Simulation summary

Task: estimate the HSE result for RbRa4F10 (I4/mmm).
Answer: largest unsigned sphere-projected magnetic moment among fluorine sites 0.20 μB

Q: What does HSE give for rhombohedral B6 Bi1 Fe1 O18 Sr6 (#148)?
A: The largest unsigned sphere-projected magnetic moment among iron sites is 4.10 μB.